Simulation summary

According to r²SCAN, TaMn4Ru (space group F-43m) has an unscreened intraband plasma energy of 2.05 eV, an energy of the lowest-lying plasmon of 9.86 eV, an α_s (opaque sample) of 39 %, a luminous transmittance T_lum for a 10 nm thin film of 13 % and an average interband ε₂ between 800 and 2500 nm of 46. According to HSE, RbBaMnS4 (space group P21/m) has a theoretical minimum direct energy gap of 1.27 eV. At the r2SCAN+U+rVV10 level, Cs2CoBr4Cl2 (space group Immm, #71) shows an average QTAIM atomic volume of Cs of 34.7 Å3, an average QTAIM atomic volume of Co of 9.8 Å3, an average QTAIM atomic volume of Br of 33.9 Å3 and an average QTAIM atomic volume of Cl of 29.5 Å3. At the r²SCAN level, CrZn5 (space group Cmmm, #65) (remark: metallic, and in good metals electrons carry most of the heat) shows a bulk modulus divided by modulus of rigidity of 2.14, a speed of longitudinal sound waves of 4.53 km/s, a S-wave velocity V_S of 2.43 km/s, an average elastic wave velocity v_m of 2.71 km/s, a T_Debye of 334 K and a minimum phonon thermal conductivity of 0.89 W/m·K.